DFT results

We ran r²SCAN on W2Al [P-3m1] and found that its plasma frequency is 6.10 eV, its rms Fermi velocity is 6.72 ×10⁵ m/s, its resistivity times mean free path is 9.53 ×10⁻¹⁶ Ω m², its lowest plasma frequency is 5.40 eV, its highest plasma frequency is 6.43 eV and its resistivity times mean free path along best axis is 8.73 ×10⁻¹⁶ Ω m².
When Ni3RhGe4 [Pm] is calculated with r²SCAN, the plasma frequency is 3.92 eV, the rms Fermi velocity is 5.47 ×10⁵ m/s, the resistivity times mean free path is 18.5 ×10⁻¹⁶ Ω m², the lowest plasma frequency is 2.83 eV, the highest plasma frequency is 4.55 eV and the resistivity times mean free path along best axis is 15.0 ×10⁻¹⁶ Ω m².
We ran r²SCAN on Sc8PtGa2 [C2/m] and found that its plasma frequency is 1.72 eV, its rms Fermi velocity is 1.72 ×10⁵ m/s, its resistivity times mean free path is 31.1 ×10⁻¹⁶ Ω m², its lowest plasma frequency is 1.53 eV, its highest plasma frequency is 1.99 eV and its resistivity times mean free path along best axis is 23.8 ×10⁻¹⁶ Ω m².
When TaCr2B6 [P6/mmm] is calculated with r²SCAN, the plasma frequency is 3.77 eV, the rms Fermi velocity is 4.52 ×10⁵ m/s, the resistivity times mean free path is 16.1 ×10⁻¹⁶ Ω m², the lowest plasma frequency is 3.04 eV, the highest plasma frequency is 4.90 eV and the resistivity times mean free path along best axis is 9.33 ×10⁻¹⁶ Ω m².
When NiRuIr2 [Pmmm] is calculated with r²SCAN, the plasma frequency is 5.92 eV, the rms Fermi velocity is 4.36 ×10⁵ m/s, the resistivity times mean free path is 6.77 ×10⁻¹⁶ Ω m², the lowest plasma frequency is 4.47 eV, the highest plasma frequency is 6.81 eV and the resistivity times mean free path along best axis is 5.29 ×10⁻¹⁶ Ω m².
We ran r²SCAN on Y3Fe2Si3 [Cmcm] and found that its plasma frequency is 1.76 eV, its rms Fermi velocity is 2.48 ×10⁵ m/s, its resistivity times mean free path is 41.0 ×10⁻¹⁶ Ω m², its lowest plasma frequency is 0.82 eV, its highest plasma frequency is 2.19 eV and its resistivity times mean free path along best axis is 27.3 ×10⁻¹⁶ Ω m².
We ran r²SCAN on Mg2CoAuN [P4/mmm] and found that its plasma frequency is 4.45 eV, its rms Fermi velocity is 6.61 ×10⁵ m/s, its resistivity times mean free path is 17.1 ×10⁻¹⁶ Ω m², its lowest plasma frequency is 2.54 eV, its highest plasma frequency is 6.81 eV and its resistivity times mean free path along best axis is 7.74 ×10⁻¹⁶ Ω m².
When La2Co3NiP4 [P-4m2] is calculated with r²SCAN, the plasma frequency is 3.63 eV, the rms Fermi velocity is 4.37 ×10⁵ m/s, the resistivity times mean free path is 17.0 ×10⁻¹⁶ Ω m², the lowest plasma frequency is 1.45 eV, the highest plasma frequency is 4.33 eV and the resistivity times mean free path along best axis is 12.0 ×10⁻¹⁶ Ω m².
We ran r²SCAN on HfTiZn2 [Fm-3m] and found that its plasma frequency is 1.82 eV, its rms Fermi velocity is 3.18 ×10⁵ m/s and its resistivity times mean free path is 49.7 ×10⁻¹⁶ Ω m².
When SrNiHf2N4 [Cmcm] is calculated with r²SCAN, the plasma frequency is 1.84 eV, the rms Fermi velocity is 3.66 ×10⁵ m/s, the resistivity times mean free path is 53.8 ×10⁻¹⁶ Ω m², the lowest plasma frequency is 0.65 eV, the highest plasma frequency is 2.89 eV and the resistivity times mean free path along best axis is 22.0 ×10⁻¹⁶ Ω m².
When Am6ZrO12 [R-3] is calculated with r²SCAN, the plasma frequency is 0.68 eV, the rms Fermi velocity is 0.70 ×10⁵ m/s, the resistivity times mean free path is 79.1 ×10⁻¹⁶ Ω m², the lowest plasma frequency is 0.63 eV, the highest plasma frequency is 0.70 eV and the resistivity times mean free path along best axis is 74.5 ×10⁻¹⁶ Ω m².
We ran r²SCAN on ZrCuGa5 [P4/mmm] and found that its plasma frequency is 6.06 eV, its rms Fermi velocity is 8.54 ×10⁵ m/s, its resistivity times mean free path is 12.2 ×10⁻¹⁶ Ω m², its lowest plasma frequency is 5.34 eV, its highest plasma frequency is 6.38 eV and its resistivity times mean free path along best axis is 11.6 ×10⁻¹⁶ Ω m².